Computed values

Rb3KMn2Cl9 [P-3m1] was studied in r²SCAN+U+rVV10, where its Mn atomic magnetic moment μ(Mn) equals 4.16 Bohr magnetons.
Within HSE06, ScZrRuCo [F-43m] (constrained to the ScZrRuIr lattice) (remark: doubtful: the cells may be in different spin or electronic states, so their differences needn't come from the stated change) is found to have a N(E) within ~0.2 eV of E_F of 0.397 states/eV per atom.
Within r²SCAN with HSE06's shift, amorphous GeAsTe (atomic ratio Ge:As:Te = 25:15:60) (remark: a learned potential made the glass; this method failed a lab check: Tauc gap, between like materials) is found to have a theoretical optical gap E_opt from Tauc extrapolation of 0.665 eV.
A N vacancy in Ba2MgC6O6N6 [R-3] was studied in r²SCAN with HSE06 band edges (remark: further charges may be stable), where its ZPL energy for hole capture by the 0 charge state equals 3.02 eV, its structural relaxation energy after a defect of charge 0 captures a hole equals 1.06 eV, its avg. phonon energy (h⁺ capture at q = 0) equals 123 meV, its ΔE_b (classical, nonradiative hole capture, q = 0) equals 0.90 eV, its emission peak energy for radiative hole capture in charge state 0 equals 1.96 eV and its emission bandwidth at 300 K for hole capture by a center of charge 0 equals 0.86 eV.
Within r²SCAN, Mg(ClO4)2 [P21/c] is found to have an electron effective mass along [010] of 0.60 m₀, an electron effective mass m* along a direction tilted 11° from the reciprocal axis a* of 0.65 m₀ and an electron effective mass along a direction 11° from [001] of 0.89 m₀.
Mg on Al's site in InAlSb2 [P-4m2] (in the growth that favours it most) was studied in r²SCAN+rVV10 with HSE06 band edges, where its formation energy at the VBM for charge state 0 equals 0.68 eV and its formation energy at the VBM for charge state -1 equals 0.71 eV.
Within r²SCAN, NbMo2Pt [P4/mmm] is found to have a basal-plane ρλ of 6.041 10⁻¹⁶ Ω m² and a product of resistivity and electron mean free path along the c direction of 5.613 10⁻¹⁶ Ω m².
Within r²SCAN, InGeSb [Cm] is found to have a N(E) within ~0.2 eV of E_F of 0.369 states/eV per atom.
A (110)-oriented surface of ordered Mg0.25Zn0.75O [Cmcm] (d_slab = 11.0 Å) was studied in HSE12s, where its surface IP equals 6.65 eV.
NbWMo4 [Cmm2] was studied in OFR2, where its N(E) within ~0.2 eV of E_F equals 0.501 states/eV per atom.
Within r²SCAN, CrRu2 [C2/m] ((001) plane strained biaxially by +1.2%) is found to have an a of 9.717 Å, a unit-cell edge length b of 2.701 Å, a unit-cell parameter c of 6.196 Å, a ρ of 10.74 g/cm³, a nearest-neighbor distance averaged over all atoms of 2.557 Å and a shortest bond length from Ru to its first coordination sphere of 2.552 Å.
Within rMS-RPBEl, PdNi6Co3Sn2 [P-3m1] (constrained to the PdNi6Au3Sn2 lattice) is found to have a magnetic moment of 0.62 μB per atom.
BaAgZnF6 [C2] was studied in r²SCAN, where its C46 equals -7.2 GPa.
A Ga–Sc defect pair (Ga_Al–Sc_Al) in wurtzite aluminum nitride [P6_3mc] was studied in r²SCAN (remark: at or just beyond a band edge in HSE06), where its acceptor ionization energy (0/-1) equals 5.12 eV.
MgZn2Al2 [I4/mmm] was studied in LDA (remark: doubtful: it includes the strain energy of another functional's geometry), where its enthalpy of formation equals -0.02 eV/atom.
dicalcium cuprate (Ca2CuO3) [Immm] was studied in AM05, where its Cu spin magnetic moment m_s equals 0.00 Bohr magnetons. In the lab, it shows an ordered moment of 0.1 μB (for Cu, approximate value).
Sr2Ca2BiSbO [I4mm] was studied in r²SCAN+rVV10 and r²SCAN, where its mean LO phonon frequency ω_LO equals 26 meV.
CaLaO2(O2) [Cm] was studied in r²SCAN, where its C44 equals 20.3 GPa, its C55 equals 33.6 GPa, its C66 equals 23.3 GPa, its C15 equals 2.1 GPa, its C25 equals 13.2 GPa and its C35 equals 21.8 GPa.
Within r²SCAN, ordered CuW0.75Mo0.25O4 [P1] is found to have a magnetic moment of 0.00 μB per atom.
BaGeSe3 [Cmce] was studied in HSE06, where its theoretical minimum vertical gap between the valence and conduction bands equals 1.87 eV and its theoretical fundamental gap including spin–orbit effects equals 1.66 eV.
A (01-12)-oriented surface of Zr2AsS [R3m] was studied in r²SCAN, where its surface energy γ equals 0.85 J/m^2.
Within PET-OMat-S (machine-learned potential), a (100)-oriented surface of YPd2Zn4 [P4_2/mnm] (d_slab = 3.7 Å) is found to have a surface energy γ of 1.16 J/m^2.
Within r²SCAN with HSE06 band edges, the Al self-interstitial in aluminum tantalate (AlTaO4) [I4_1md] (remark: further charges may be stable) is found to have a ZPL energy for hole capture by the +2 charge state of 3.49 eV, a structural relaxation energy after a defect of charge +2 captures a hole of 0.97 eV, an avg. phonon energy (h⁺ capture at q = +2) of 77 meV, a lower-bound estimate of the Huang–Rhys parameter S for hole trapping in charge state +2 of 12.5, a ΔE_b (classical, nonradiative hole capture, q = +2) of 1.65 eV and an emission peak energy for radiative hole capture in charge state +2 of 2.53 eV.
BaYSi2 [Cmcm] was studied in r²SCAN, where its ⟨V_Bader⟩(Ba) equals 31.5 Å^3, its ⟨V_Bader⟩(Y) equals 20.6 Å^3 and its ⟨V_Bader⟩(Si) equals 28.1 Å^3.
The (010) surface of Ba3Mg2As4 [C2/m] (6.8 Å film) was studied in r²SCAN, where its nearest-neighbor distance averaged over all atoms equals 2.757 Å, its film thickness measured between the outermost atomic centers equals 4.956 Å and its shortest nearest-neighbor distance equals 2.319 Å.
SrPd3In2 [P63/mmc] was studied in r²SCAN, where its DOS at the Fermi level equals 0.43 per eV per atom.
Cs3RbCd2Pb2 [Pm] was studied in HSE12s (remark: doubtful: it includes the strain energy of another functional's geometry), where its Cs2CdPb–Rb2CdPb mixing energy (Cmcm endmembers as reference) equals 0.030 meV atom⁻¹.
Within GFN1-xTB (tight binding), Al2PAs [P-4m2] is found to have an average volume per atom of 21.5 Å3/atom.
ordered GaSb0.5P0.5 [I-42d] (temp. 300 K) was studied in r²SCAN, where its lattice thermal conductivity along the a axis within a single 100 nm grain equals 9.2 W m⁻¹ K⁻¹, its lattice thermal conductivity along the b axis within a single 100 nm grain equals 9.2 W m⁻¹ K⁻¹ and its lattice thermal conductivity κ_L of an individual 100 nm crystallite along the c axis equals 7.4 W m⁻¹ K⁻¹.
Within r²SCAN+rVV10, Ag4AuTe5 [I4/m] is found to have a N(E_F) with SOC of 0.51 per eV per atom.
Within r²SCAN+rVV10, Ba2Sb3 [Immm] is found to have a Drude plasma frequency of 3.82 eV, an RMS Fermi velocity of 6.96 ×10⁵ m/s, a ρλ of 26.5 ×10⁻¹⁶ Ω m², a minimum unscreened plasma frequency of 0.67 eV, a largest principal value of ω_p of 5.92 eV and a resistivity–mean free path product along the best axis of 11.9 ×10⁻¹⁶ Ω m².
Within r²SCAN+rVV10, C8H16Br2CuN8O2 [P2_1/c] is found to have a magnetic moment of 0.03 μB per atom.